## FeIr in P6₃/mmc, #194
DFT (r2SCAN) results
maximum on-site magnetic moment: 3.05 μ_B
saturation magnetic polarisation Js: 0.00 T
spin polarization ratio at the Fermi energy (absolute value): 0.00 %
energy change from FM to the most stable non-FM ordering: -139 meV per magnetic atom

## Ti₂RuSi in Fm3̄m, #225
DFT (r2SCAN) results
maximum on-site magnetic moment: 0.68 μ_B
saturation magnetic polarisation Js: 0.00 T
spin polarization ratio at the Fermi energy (absolute value): 0.00 %
energy change from FM to the most stable non-FM ordering: -18 meV per magnetic atom

## ordered In₀.₅Ga₀.₅VO₃ in C2/m, #12
r2SCAN+U results
remark: the magnetic order is undecided
maximum on-site magnetic moment: 1.50 μ_B
saturation magnetic polarisation Js: 0.10 T
energy change from FM to the most stable non-FM ordering: -36 meV per magnetic atom

## FeAlCr₂O₆ in R3, #146
r2SCAN+U results
maximum on-site magnetic moment: 3.92 μ_B
saturation magnetic polarisation Js: 0.12 T
energy change from FM to the most stable non-FM ordering: -87 meV per magnetic atom

## Ni₁₄O₁₅ in I4/m, #87
DFT (r2SCAN) results
maximum on-site magnetic moment: 1.60 μ_B
saturation magnetic polarisation Js: 0.00 T
spin polarization ratio at the Fermi energy (absolute value): 0.00 %
energy change from FM to the most stable non-FM ordering: -109 meV per magnetic atom

## VOF₂ in Cmcm, #63
r2SCAN+U+rVV10 results
maximum on-site magnetic moment: 0.72 μ_B
saturation magnetic polarisation Js: 0.00 T
energy change from FM to the most stable non-FM ordering: -15 meV per magnetic atom

## LaMnHfO₅ in Pbam, #55
r2SCAN+U results
maximum on-site magnetic moment: 3.35 μ_B
saturation magnetic polarisation Js: 0.00 T
energy change from FM to the most stable non-FM ordering: -19 meV per magnetic atom

## Sr₃FeVReO₉ in P3̄m1, #164
DFT (r2SCAN) results
maximum on-site magnetic moment: 3.73 μ_B
saturation magnetic polarisation Js: 0.27 T
spin polarization ratio at the Fermi energy (absolute value): 37 %
energy change from FM to the most stable non-FM ordering: 11 meV per magnetic atom